Simulation summary

NaLaZr2O6 (C2/c) by r²SCAN => ΔE (vs. R3 phase) 133.7 meV per atom